Calculated properties

| crystal | space group | functional | result |
|---|---|---|---|
| Ga2Rh3Fe | P-3m1 | DFT (r2SCAN) | avg. Bader vol. (Fe) 10.0 Å^3; avg. Bader vol. (Rh) 16.3 Å^3; avg. Bader vol. (Ga) 10.9 Å^3 |
| In7Ir4Ca3 | C2/m | DFT (r2SCAN) | avg. Bader vol. (Ca) 14.1 Å^3; avg. Bader vol. (Ir) 28.6 Å^3; avg. Bader vol. (In) 21.7 Å^3 |
| Pd2YSi2 | I4/mmm | DFT (r2SCAN) | avg. Bader vol. (Y) 15.1 Å^3; avg. Bader vol. (Pd) 19.0 Å^3; avg. Bader vol. (Si) 15.9 Å^3 |
| Mg15Sc2La2 | R-3m | DFT (r2SCAN) | avg. Bader vol. (La) 31.4 Å^3; avg. Bader vol. (Sc) 20.2 Å^3; avg. Bader vol. (Mg) 22.2 Å^3 |